Computed values

Fr2KSbH2F4 (I4/mmm); PET-MAD-S 1.6 (machine-learned potential); volume of the unit cell 441.2 Å³; number of atoms in the cell 20; volume per atom 22.06 Å³
Hf2TiN (Cmmm); HISS; cell volume V 130.5 Å³; number of atoms in the cell 8; volume per atom 16.31 Å³
CdHgZn4O6 (P3m1); MS0; unit cell volume (Z = 1) 162.5 Å³; volume per atom 13.54 Å³
ZrVCN (P4/mmm); MACE-MPA-0 (machine-learned potential); unit cell volume (4 atoms) 43.36 Å³
tetragonal silver thiogallate; PBEsol; unit cell volume (16 atoms) 335.3 Å³
Hf4AuCdC2 (P-6m2); PBEsol; unit-cell volume (8 atoms) 132.1 Å³
digallium triselenide (I4_1md); PBEsol+D3(BJ); unit-cell volume (Z = 4) 522.0 Å³
Pb2ZrRuO6 (Pmm2); PBE; cell volume (10 atoms) 139.0 Å³